[r2SCAN meta-GGA] NdNiIn4 [Cmcm], (010) surface (remark: on (010), with the saddle 0.23 eV below the gas): r2SCAN E_act for surface dissociation of H2O (gas-phase initial state) = 0.00 eV